Computed values

compound, space group, case, theory, remark, m_e* [m0]
trigonal TlMnPuCl6, "P-31c, no. 163", -, r²SCAN+U+rVV10, -, 45.00
triclinic C13H12N2O4S2, "P-1, no. 2", -, r²SCAN+rVV10, -, 26.00
monoclinic MgB2O4, "C2/c, no. 15", -, DFT (r2SCAN), -, 0.56
rhombohedral Pb4SSe2Te, "R3m, no. 160", -, DFT (r2SCAN), doubtful, 0.16
monoclinic KThCl5, "C2/c, no. 15", -, r²SCAN+rVV10, -, 16.00
orthorhombic SrMn3(PO4)3, "Imma, no. 74", -, r²SCAN+U, -, 1.30
Mo3S4Se2, Cm, -, r²SCAN+rVV10, doubtful, 0.61
monoclinic SnGeSi2O8, "C2/m, no. 12", -, DFT (LDA), -, 0.33
monoclinic C6H4ClNO, "P2_1, no. 4", -, r²SCAN+D4, doubtful, 4.20
monoclinic ZnTa2O6, "C2, no. 5", -, DFT (PBEsol), doubtful, 1.04
triclinic C26H34N4, "P-1, no. 2", at 2 GPa, r²SCAN+D3(BJ), -, 1.69
C5H12O4, I-4, at 8 GPa, rVV10, -, 0.83